DFT results

cubic ordered In0.75Al0.25P in P-43m by r2SCAN -> P quadrupolar asymmetry parameter η_Q 0.00
tetragonal Re-In-Al compound ReInAl2 in I4/mmm, lattice parameters set to MnInAl2 values by SevenNet-0 (machine-learned potential) (remark: without LO-TO splitting) -> highest phonon wavenumber at q = 0 (without LO–TO splitting) 229 cm^-1
orthorhombic Rb2CoAuO4 (rubidium cobalt gold oxide) in Amm2 by r2SCAN+U -> calculated electronic band gap 2.55 eV
monoclinic LaCuMgSe3 (lanthanum copper magnesium selenide) in P21/m by r2SCAN -> La root mean square displacement (1D RMSD) at 0 K 0.037 Å, Cu root mean square displacement (1D RMSD) at 0 K 0.051 Å, Mg root mean square displacement (1D RMSD) at 0 K 0.063 Å, Se root mean square displacement (1D RMSD) at 0 K 0.043 Å
monoclinic AuSnAs (gold tin arsenide) in C2, (110) facet, Sn-terminated, with Au beneath by r2SCAN+rVV10 -> workfunction 4.23 eV
orthorhombic Nb-W-Mo compound NbW3Mo2 in Imma by r2SCAN -> elastic stiffness C11 447 GPa, elastic stiffness C12 174 GPa, elastic stiffness C13 221 GPa, elastic stiffness C22 489 GPa, elastic stiffness C23 171 GPa, elastic stiffness C33 441 GPa
VMoS4 in C2/m by HSE06+D3(BJ) -> calculated electronic band gap 0.00 eV
rhombohedral K3Ac3PaS8 (potassium actinium protactinium sulfide) in R-3m by r2SCAN+rVV10 shifted to the HSE06 gap -> long-wavelength refractive index 2.02, clamped-ion dielectric permittivity ε(∞) 4.09, refractive index at a wavelength of 589 nm 2.12, birefringence in the long-wavelength limit 0.129, birefringence at a wavelength of 589 nm 0.156, direct absorption edge (α = 1 μm⁻¹) 2.16 eV